## GeSn₂SiO₈ in #44
MACE-MPA-0 (machine-learned potential) results
unit cell volume: 257.5 Å³
number of formula units Z: 2
volume per atom: 10.73 Å³

## CsNa₂Bi in #225
PBEsol+D3 results
unit cell volume (16 atoms): 525.7 Å³

## low cristobalite (silicon dioxide)
r2SCAN-L results
unit cell volume: 166.2 Å³
number of formula units Z: 4

## Pb₃Ge₂Sn in #44
HISS results
unit cell volume: 397.0 Å³
number of atoms in the cell: 12

## CaLaFeTaO₆ in #7
r2SCAN+U results
unit cell volume: 252.0 Å³
number of atoms in the cell: 20

## AlSbO₄ (aluminium antimonate) in #152
DFT-PBEsol results
unit cell volume (18 atoms): 277.8 Å³

## Ti₂PtNiSi₂ in #31
DFT-PBEsol results
unit cell volume: 164.4 Å³
number of formula units Z: 2

## AgGaSe2 in P3m1
MS-PBEl results
unit cell volume (Z = 1): 103.4 Å³

## LaO₂ in #225
SevenNet-l3i5 (machine-learned potential) results
unit cell volume (Z = 4): 191.2 Å³
volume per atom: 15.93 Å³

## Sc₂AsTe in #166
r2SCAN+rVV10 results
unit cell volume (hexagonal axes): 272.0 Å³
number of atoms in the cell: 12
volume per atom: 22.67 Å³

## CuCa2GaSe4 in I-42m
DFT-PBE results
unit cell volume: 460.3 Å³
number of atoms in the cell: 16

## AlGaP2 in P-4m2
DFT-PBE results
unit cell volume: 83.46 Å³
number of atoms in the cell: 4